rhombohedral YCo$_3$(10$\bar{1}$1) surface [R$\bar{3}$m], half a plane of Y termination above Co / DFT (r2SCAN) / local moment on the cobalt atoms nearest the surface: 1.92 μ_B / local moment on the yttrium atoms nearest the surface: 0.23 μ_B